We ran r2SCAN meta-GGA on BeHg4Se5 (I-4) and found that its volume of the conventional unit cell is 528.4 Å³ and its number of formula units Z is 2.
When ZnTeO4 (P2/c) is calculated with DFT (PBEsol), the volume of the conventional unit cell is 134.3 Å³, the number of atoms in the cell is 12 and the volume per atom is 11.19 Å³.
When InGa3NSb3 (P3m1) is calculated with r2SCAN meta-GGA, the volume of the conventional unit cell (Z = 1) is 207.2 Å³ and the volume per atom is 25.90 Å³.
We ran HSE06 hybrid DFT on ZnSnSe (P3m1) and found that its volume of the conventional unit cell (3 atoms) is 67.87 Å³.
When TiSiO4 (Cmmm) is calculated with r2SCAN meta-GGA, the volume of the conventional unit cell is 109.1 Å³ and the number of formula units Z is 2.
We ran LAK on simple cubic Sn and found that its volume of the conventional unit cell (1 atom) is 31.47 Å³.
When BaPtP (P213) is calculated with DFT (PBE), the volume of the conventional unit cell is 292.3 Å³ and the number of formula units Z is 4.
When VTiGe4 (C2/m) is calculated with BEEF-vdW, the volume of the conventional unit cell is 187.9 Å³, the number of atoms in the cell is 12 and the volume per atom is 15.66 Å³.
When Lu2O3 (R-3c) is calculated with r2SCAN meta-GGA, the volume of the conventional unit cell (hexagonal axes, 30 atoms) is 407.7 Å³.
We ran r2SCAN meta-GGA on Hf2S (P-3m1) and found that its volume of the conventional unit cell is 57.93 Å³, its number of formula units Z is 1 and its volume per atom is 19.31 Å³.
When Ca3In6BiSb2 (C2/m) is calculated with r2SCAN meta-GGA, the volume of the conventional unit cell is 656.1 Å³, the number of formula units Z is 2 and the volume per atom is 27.34 Å³.
We ran AM05 on GdNi (Cmcm) and found that its volume of the conventional unit cell is 156.0 Å³, its number of formula units Z is 4 and its volume per atom is 19.50 Å³.